Simulation summary

At the r2SCAN+U level, cubic Br6Fr2Pu (Fm-3m, No. 225) shows an unsigned on-site spin magnetic moment (Pu, w/ SOC) of 3.83 μ_B.

According to r2SCAN+rVV10, monoclinic Cs3LaNp2Se6 (C2/m, No. 12) has an unsigned on-site spin magnetic moment (Np, w/ SOC) of 3.60 μ_B and a total spin magnetic moment with spin-orbit coupling of 7.76 μB per formula unit.

According to r2SCAN+U, monoclinic F7Fr3U (Cm, No. 8) has an unsigned on-site spin magnetic moment (U, w/ SOC) of 1.57 μ_B and a total spin magnetic moment with spin-orbit coupling of 1.90 μB per formula unit.

At the r²SCAN level, trigonal NiO6Pt2 (P-31m, No. 162) shows an unsigned on-site spin magnetic moment (Ni, w/ SOC) of 1.74 μ_B, an unsigned on-site spin magnetic moment (Pt, w/ SOC) of 0.22 μ_B, an unsigned on-site spin magnetic moment (O, w/ SOC) of 0.24 μ_B and a total spin magnetic moment with spin-orbit coupling of 3.83 μB per formula unit.

At the r2SCAN+rVV10 level, triclinic Cl8H2PuRb (P-1, No. 2) shows an unsigned on-site spin magnetic moment (Pu, w/ SOC) of 2.94 μ_B and a total spin magnetic moment with spin-orbit coupling of 2.86 μB per formula unit.

According to r²SCAN, monoclinic plutonyl sulfate (P21/c, No. 14) has an unsigned on-site spin magnetic moment (Pu, w/ SOC) of 1.49 μ_B and a total spin magnetic moment with spin-orbit coupling of 1.86 μB per formula unit.

According to r2SCAN+U, trigonal F6MnPbZn (P-31c, No. 163) has an unsigned on-site spin magnetic moment (Mn, w/ SOC) of 4.26 μ_B and a total spin magnetic moment with spin-orbit coupling of 5.00 μB per formula unit.

According to r2SCAN+rVV10, triclinic BrCl6OsRb2 (P-1, No. 2) has an unsigned on-site spin magnetic moment (Os, w/ SOC) of 1.44 μ_B.

At the r²SCAN level, rhombohedral IrMgO6Yb2 (R-3, No. 148) shows an unsigned on-site spin magnetic moment (Yb, w/ SOC) of 0.67 μ_B and a total spin magnetic moment with spin-orbit coupling of 2.51 μB per formula unit.

According to r2SCAN+rVV10, Cs2KUTe4 (P2/m) has an unsigned on-site spin magnetic moment (U, w/ SOC) of 1.55 μ_B.

At the r2SCAN+rVV10 level, rhombohedral Cl6Pu (R-3, No. 148) shows an unsigned on-site spin magnetic moment (Pu, w/ SOC) of 2.56 μ_B and a total spin magnetic moment with spin-orbit coupling of 1.89 μB per formula unit.

According to r²SCAN, cubic Fe4HfIn (F-43m, No. 216) has an unsigned on-site spin magnetic moment (Hf, w/ SOC) of 0.57 μ_B, an unsigned on-site spin magnetic moment (Fe, w/ SOC) of 2.50 μ_B and a total spin magnetic moment with spin-orbit coupling of 8.46 μB per formula unit.

At the r2SCAN+U+rVV10 level, monoclinic BrF4FeHg (C2/m, No. 12) shows an unsigned on-site spin magnetic moment (Fe, w/ SOC) of 3.89 μ_B.

At the r²SCAN level, monoclinic CoIr6Zn (C2/m, No. 12) shows an unsigned on-site spin magnetic moment (Co, w/ SOC) of 1.98 μ_B.

At the r2SCAN+rVV10 level, Na7USe6 (R3) shows an unsigned on-site spin magnetic moment (U, w/ SOC) of 1.21 μ_B.

At the r2SCAN+U level, monoclinic Ba2K3O6U (C2/m, No. 12) shows an unsigned on-site spin magnetic moment (U, w/ SOC) of 0.84 μ_B and a total spin magnetic moment with spin-orbit coupling of 0.94 μB per formula unit.